Computed values

Formula	Method	Interface energy [J/m²]
CoSi2 on CdZnTe2(001)	DFT (r2SCAN)	1.32